Computed values

Zr2Hf (space group Cmcm) by DFT-r2SCAN -> cell volume (Z = 4) 277.6 Å³